* TlCeNiF6 (P-31c): r²SCAN+U energy difference from the first conduction band to the next with the same spin 0.00 eV, exchange splitting between the conduction band minima of the two spin channels 0.04 eV, hole density-of-states effective mass 35 m0, effective density of states at the valence band edge at 300 K 5.1e+21 cm⁻³, ΔE to next VB (same spin) 0.00 eV, energy spacing ΔE between the α- and β-spin valence-band tops 2.66 eV